Simulation summary

Sc2Ir (Fd-3m) / r²SCAN / cell volume 1848 Å³ / number of formula units Z 32
BaTi10Tc8Ge2 (P4/mmm) / r²SCAN / cell volume (Z = 1) 360.8 Å³
A15 Nb3Sn / GGA-PBEsol / cell volume 145.7 Å³ / number of atoms in the cell 8
Ni3Al (Pmmn) / r²SCAN+rVV10 / cell volume (Z = 2) 87.16 Å³
B1 LaTe / LAK / cell volume (8 atoms) 287.4 Å³
NbMoTi4Si2C8 (Pm) / PET-OMat-S (machine-learned potential) / cell volume 202.0 Å³ / number of formula units Z 1
HfSn2O6 (I4/mmm) / MACE-MPA-0 (machine-learned potential) / cell volume (18 atoms) 197.7 Å³
CuScW2O8 (C2/c) / r²SCAN / cell volume (48 atoms) 545.8 Å³